La3IrSn (Pnma, No. 62) / DFT-r2SCAN / modulus of elasticity in shear 22 GPa / E 58 GPa